DFT results

According to r²SCAN, the (110) surface of FeCuAl in P4/nmm has a surface energy per unit area of 1.68 J m⁻².
According to r²SCAN, the Pt5Al (10-10) surface in P-62m, no. 189 (film thickness 16.6 Å) has a surface energy per unit area of 1.98 J m⁻².
According to r²SCAN, the CaTaO2N (1 1 0) surface in Pmc21, no. 26 (outermost layer O (out of Ca2ON), subsurface Ta, ON, Ca2N (out of Ca2ON) and O) has a surface energy per unit area of 1.67 J m⁻².
According to r²SCAN, the SnSi26C27 (1 1 0) surface in F-43m, no. 216 has a surface energy per unit area of 3.10 J m⁻².